## YRh4Ga2Al in R-3m
DFT-r2SCAN results
plasma frequency: 4.00 eV
rms Fermi velocity: 6.11 ×10⁵ m/s
resistivity times mean free path: 20.9 ×10⁻¹⁶ Ω m²
lowest plasma frequency: 2.63 eV
highest plasma frequency: 4.53 eV
resistivity times mean free path along best axis: 16.5 ×10⁻¹⁶ Ω m²

## WNi12Sn3 in P4/mmm
DFT-r2SCAN results
plasma frequency: 2.15 eV
rms Fermi velocity: 1.78 ×10⁵ m/s
resistivity times mean free path: 21.0 ×10⁻¹⁶ Ω m²
lowest plasma frequency: 1.18 eV
highest plasma frequency: 2.50 eV
resistivity times mean free path along best axis: 15.6 ×10⁻¹⁶ Ω m²